[r²SCAN] Ni2ZnSi2 (P-3m1, no. 164): quadrupole coupling size (Zn) = 26.0 MHz, highest NQR line (Zn) = 7.79 MHz, field gradient Vzz (Si) = -4.35 ×10²¹ V/m², field gradient's asymmetry (Si) = 0.00
[r²SCAN] Sc2TaRh3 (Cmmm, no. 65): quadrupole coupling size (Ta) = 449 MHz, highest NQR line (Ta) = 95.7 MHz